Computed values

| formula | space group | case | functional | remark | result |
|---|---|---|---|---|---|
| Ga3Mn4Zr2C3 | #15 | - | r2SCAN | - | Zr-4d N(E_F) per eV per Zr atom 0.43; Mn-3d N(E_F) per eV per Mn atom 0.57; Ga-4s N(E_F) per eV per Ga atom 0.025; Ga-4p N(E_F) per eV per Ga atom 0.12; C-2p N(E_F) per eV per C atom 0.11 |
| I-4 ZnIn2Te4(100) on P-4m2 AlInAs2(100) [zincblende (110)] | - | - | r²SCAN+rVV10 | - | work of separation 0.50 J m-2; d_min (film–substrate) 2.56 angstrom; interface dipole 0.58 eV |
| Ba2Se | P-3m1 | - | r²SCAN+rVV10 | - | Re(ε) at 633 nm 2.4; ε_2 at 633 nm 1.9 |
| ReBa2RbN4 | #4 | - | r2SCAN | - | shear modulus μ 18.6 GPa; Young's modulus E 49.7 GPa; Poisson ratio (ν) 0.34; density 6.05 g cm⁻³; bulk modulus −V(∂P/∂V) 50.3 GPa; elastic anisotropy index Aᵁ 1.3 |
| CdSnSe2 | #156 | using the SnZnSe2 cell parameters | rev-vdW-DF2 | - | theoretical energy band gap 0.00 eV |
| Cr3Ge | #223 | T = 600 K | r2SCAN | metallic, and in good metals electrons carry most of the heat; the lattice part leaves out scattering by electrons, so may be too high | phonon thermal conductivity 8.8 W/(m K); isotope-pure lattice thermal conductivity (LTC) 9.2 W/(m K); lattice thermal conductivity κ_L for 100 nm grains 7.5 W/(m K); lattice contribution to the thermal diffusivity 2.8 mm²/s; volumetric heat capacity at constant volume 3.17 MJ/(m³ K); heat-capacity-weighted mean anharmonic linewidth relative to frequency (%) 0.79 |
| CaTe2O5 | Pbcn | - | r2SCAN | - | 5s orbital population per Te atom (occupied states) 1.3; barycentre of the filled part of the Te 5s band referenced to the valence band edge E_v -8.09 eV; 5p orbital population per Te atom (occupied states) 1.9; barycentre of the filled part of the Te 5p band referenced to the valence band edge E_v -4.20 eV; 2p orbital population per O atom (occupied states) 5.1; barycentre of the filled part of the O 2p band referenced to the valence band edge E_v -2.55 eV |
| BiAuNaK | #11 | - | r²SCAN + SOC | - | valence-band spin splitting 0.00 meV; valence-band linear Rashba/Dresselhaus spin-splitting coefficient 0.00 eV Å; CB spin splitting 0.00 meV; spin-splitting coefficient α for conduction electrons 0.00 eV Å |
| VTaN3 | #62 | - | r2SCAN | - | magnetic moment per atom 0.00 Bohr magnetons per atom |
| K3InCr2Cl9 | P-3m1 | - | r²SCAN+U+rVV10 | - | 3p orbital population per K atom (occupied states) 6.0; occupied K 3p band centre relative to E_F -14.82 eV; 5s orbital population per In atom (occupied states) 1.1; occupied In 5s band centre relative to E_F -4.86 eV; 5p orbital population per In atom (occupied states) 1.2; 3d orbital population per Cr atom (occupied states) 4.7 |
| MoS2/WSSe van der Waals heterostructure | - | - | r²SCAN+rVV10 | - | areal binding energy 18.0 meV/Å^2; d_int 3.49 angstrom; interface dipole 0.0776 eV |
| Al4ScCuO8 | #160 | - | HSEsol | - | theoretical energy band gap 3.00 eV |